DFT results

r2SCAN meta-GGA predicts that La3Cu in Pnma has a cell volume V (16 atoms) of 503.8 Å³. HSE06 hybrid DFT gives YbRu2P2 in I4/mmm a cell volume V (Z = 2) of 157.5 Å³.